{"compound": "Fe3Co2Pt", "space_group": "P-3m1", "method": "PBE", "remark": "another spin order may be lower", "net moment per formula unit [μB]": 12.49}
{"compound": "BaHgGeS4", "space_group": "Ama2", "method": "r2SCAN+rVV10", "net moment per formula unit [μB]": 0.00}
{"compound": "Cs2IrCl6", "space_group": "Fm-3m", "method": "PW91", "net moment per formula unit [μB]": 1.00}
{"compound": "B5AsP4", "space_group": "C2221", "method": "r2SCAN+rVV10", "net moment per formula unit [μB]": 0.00}
{"compound": "CuAl2-type Fe2B", "method": "revTPSS", "net moment per formula unit [μB]": 3.8}
{"compound": "EuIn2IrSn2", "space_group": "Cmcm", "method": "PBE+U", "net moment per formula unit [μB]": 0.00}
{"compound": "Cd6ZnSb2Te4", "space_group": "P2_1/c", "method": "r2SCAN+rVV10", "net moment per formula unit [μB]": 0.00}
{"compound": "CsCaYTe3", "space_group": "P2_1/m", "method": "r2SCAN+rVV10", "net moment per formula unit [μB]": 0.00}